{"formula": "Al4CoNiPt2", "sg": "Pmmm", "xc": "MACE-MPA-0 (machine-learned potential)", "remark": "doubtful: it relaxed to a cell whose proportions differ from the given one's by over 8%", "volume of the conventional unit cell (8 atoms) [Å³]": 105.4, "volume per atom [Å³]": 13.17}
{"formula": "zirconium disulfide (ZrS2)", "sg": "P63mc", "xc": "r2SCAN+D4", "cell volume V (6 atoms) [Å³]": 140.9}